DFT results

When AuMg2Zn [No. 225] is calculated with r2SCAN, the intraband plasma frequency is 8.70 eV, the root mean square (RMS) electron velocity on the Fermi surface is 13.5 ×10⁵ m/s and the product of resistivity and mean free path is 8.96 ×10⁻¹⁶ Ω m².
We ran r2SCAN+rVV10 shifted to the HSE06 gap on AlGaTe2 [No. 187] and found that its calculated absorption threshold measured from the band-gap energy is 1.22 eV, its optical absorption edge at 10 μm⁻¹ (direct transitions only) is 2.96 eV, its direct absorption coefficient at 589 nm is 0.69 per μm and its theoretical maximum power conversion efficiency of a 0.5 μm thick solar cell from direct absorption is 9.4 %.
When neutral V_Ge in Ba2GeO2Te2 [No. 11] (28-atom cell, chemical potentials of the pure elements) is calculated with PBEsol, the energy of formation is 4.04 eV.
When BaRbSe4Ta [No. 11] is calculated with r2SCAN+rVV10, the distance between the nearest tantalum and selenium atoms is 2.39 angstrom, the distance between the nearest barium and selenium atoms is 3.29 angstrom and the distance between the nearest rubidium and selenium atoms is 3.48 angstrom.
When the (Ga_Hf–Ti_Hf) defect complex in HfO4Zr [No. 7] (ordered alloy phase) is calculated with r2SCAN (remark: some electrons of Ga_Hf–Ti_Hf(-4) may be the host's own; the host may rearrange around Ga_Hf–Ti_Hf(-4)), the trap level Et − Ev (4-/3-) is 4.79 eV.
We ran r2SCAN on Tutton salt Rb2Zn(SO4)2·6H2O and found that its distance between the nearest hydrogen and oxygen atoms is 0.98 angstrom, its distance between the nearest sulfur and oxygen atoms is 1.48 angstrom, its distance between the nearest zinc and oxygen atoms is 2.04 angstrom and its distance between the nearest rubidium and oxygen atoms is 2.87 angstrom.
We ran r2SCAN on AlCu2Ni5 [No. 139] and found that its real permittivity ε′ at 633 nm is -13 and its imaginary permittivity ε″ at 633 nm is 21.
We ran r2SCAN+rVV10 on Bi3RuO7 [C2221] and found that its formation energy from the elements is -1.29 eV atom⁻¹.
When C4TaTi3 [No. 221] is calculated with r2SCAN, from the Fermi surface, the average plasma frequency is 5.22 eV.
We ran r2SCAN+rVV10 on chalcopyrite Sb2SnZn and found that its total magnetic moment per atom is 0.00 μ_B/atom.
When Fe2NiPdN [P4/mmm] is calculated with r2SCAN with spin–orbit coupling, the m_orb(N) for M ∥ a is 0.002 μ_B.
When cubic ZrO2(111) on LiRhO2(0001) is calculated with r2SCAN+rVV10, the work of separation is 0.61 J/m^2, the shortest distance across the interface is 1.99 angstrom and the interfacial dipole is 0.69 eV.